First-principles data

* R32 Ni3Se2(10-11)/P-6m2 TaN(10-10): r2SCAN+rVV10 ideal work of separation 1.03 J m-2, shortest interfacial contact distance 2.02 Å, ΔΦ (film relative to the substrate) -0.797 eV
* melt-quenched amorphous As8Ge14Sb14Te64: r2SCAN+rVV10 (remark: a learned potential made the glass; its conductivities tend to be high) minimum thermal conductivity κ_min at room temperature from the Cahill model 0.24 W/m-K, high-temperature minimum thermal conductivity (Cahill model) 0.24 W/m-K, longitudinal elastic wave speed 2.24 km s⁻¹, transverse sound velocity 1.18 km s⁻¹